DFT results

When Ra₂MnSiO₆ (P2₁) is calculated with r2SCAN+U, the magnetic moment is 0.00 μB/atom.
We ran r²SCAN on TlAuF₆ (R3̄m) and found that its magnetic moment is 0.00 μB/atom.
We ran r2SCAN+rVV10 on Ag3Se4Cl (R3m) and found that its magnetic moment is 0.00 μB/atom.
We ran HSE06 on Ag2CdO2 (P41212) and found that its magnetic moment is 0.00 μB/atom.
When NaCaYCdF₈ (I4̄m2) is calculated with r²SCAN, the magnetic moment is 0.00 μB/atom.
When Bi₂RuFeO₆ (Pmm2) is calculated with PBE (remark: doubtful), the magnetic moment is 0.33 μB/atom.
We ran r²SCAN on Y₄N₂S₃ (C2/m) and found that its magnetic moment is 0.00 μB/atom.
We ran r²SCAN on SrPtSn (Pnma) and found that its magnetic moment is 0.00 μB/atom.
When CaFeVO₅ (C2/c) is calculated with r2SCAN+U, the magnetic moment is 0.00 μB/atom.
When (CNBr)(CNCl) (Pmmn) is calculated with r2SCAN+D4, the magnetic moment is 0.00 μB/atom.
We ran PBE on VWSSe₃ (P3m1) ((0001) plane strained biaxially by +2%) and found that its magnetic moment is 0.15 μB/atom.
We ran r²SCAN on Ba₆MnHg₂Ge (P4/nmm) and found that its magnetic moment is 0.03 μB/atom.
When ordered Na₀.₅Li₁.₅PtBi (R3m) is calculated with r²SCAN, the magnetic moment is 0.00 μB/atom.
We ran r2SCAN+rVV10 on K₂AuAs (P3̄m1) and found that its magnetic moment is 0.00 μB/atom.
We ran PBEsol on Co₄Pd₃Ni (Amm2) ((001) plane strained biaxially by -1%) and found that its magnetic moment is 1.08 μB/atom.
We ran PBE on RaBr₂ (Pnma) and found that its magnetic moment is 0.00 μB/atom.
When Ca₂CoH₆ (Fm3̄m) is calculated with r²SCAN, the magnetic moment is 0.00 μB/atom.
We ran HSE06 on RbScO₂ (P6̄m2) and found that its magnetic moment is 0.00 μB/atom.
We ran PBE+U on EuNb₆Cd₂Sn₄ (P6/mmm) and found that its magnetic moment is 0.57 μB/atom.
We ran PBEsol on CsTl4BrF4 (P2/m) and found that its magnetic moment is 0.00 μB/atom.
We ran r²SCAN on Ta₅Co₃Sn₄ (P4̄3m) and found that its magnetic moment is 0.08 μB/atom.
When TiTaV2C4 (I4/mmm) is calculated with r²SCAN, the magnetic moment is 0.00 μB/atom.
We ran r²SCAN on Ru₂Ge₃ (I4/mmm) and found that its magnetic moment is 0.26 μB/atom.
When PrPdIn₅ (P4/mmm) is calculated with r2SCAN+rVV10 (remark: 4f moments left out), the magnetic moment is 0.00 μB/atom.